Task: estimate the r²SCAN+U result for Mg2MnSbO6 [#1].
Answer: hole mass (at 9° from [01−1]) 3.9 m_e and hole mass (at 19° from the normal to the bc plane) 22 m_e

Task: estimate the r²SCAN+rVV10 result for C10H8I2N2O2Pb [#15].
Answer: hole mass (at 3° from c) 4.8 m_e and hole mass (along b) 22 m_e

Q: What does r²SCAN+rVV10 give for C12H11Br2HgN3O2 [P-1]?
A: The hole mass (at 12° from b) is 18 m_e and the hole mass (at 29° from the normal to the bc plane) is 26 m_e.

Task: estimate the r²SCAN result for La5Si3O13 [#176].
Answer: hole mass (along c) 2.2 m_e

Task: estimate the r²SCAN+rVV10 result for CsNaLiBr3 [Cmcm].
Answer: hole mass (along b) 4.8 m_e, hole mass (along a) 4.8 m_e and hole mass (along c) 6.7 m_e

Q: What does r²SCAN+U give for RbMnAs2O7 [#2]?
A: The hole mass (at 4° from [1−10]) is 3.8 m_e and the hole mass (at 4° from [110]) is 5.2 m_e.

Task: estimate the r²SCAN result for Y2CSe [#160].
Answer: hole mass (in the ab plane) 0.60 m_e and hole mass (along c) 0.90 m_e

Q: What does r²SCAN+rVV10 give for the radium manganese arsenide RaMn2As2 [#139]?
A: The hole mass (in the ab plane) is 1.6 m_e and the hole mass (along c) is 0.51 m_e.

Q: What does r²SCAN give for the lithium chromium neptunium sulfide Li3Cr2NpS6 [#12]?
A: The hole mass (along b) is 1.9 m_e, the hole mass (at 3° from a) is 5.3 m_e and the hole mass (at 3° from the normal to the ab plane) is 24 m_e.

Task: estimate the r²SCAN+U result for Sr2CoGaO5 [Cmc21].
Answer: hole mass (along a) 2.0 m_e and hole mass (along c) 27 m_e

Task: estimate the r²SCAN+U result for Bi11Co2O20 [P1].
Answer: hole mass (at 6° from the normal to the ab plane) 1.1 m_e, hole mass (at 22° from [110]) 1.8 m_e and hole mass (at 15° from a) 3.0 m_e

Q: What does r²SCAN give for Sc(BF4)3 [#176]?
A: The hole mass (along c) is 44 m_e.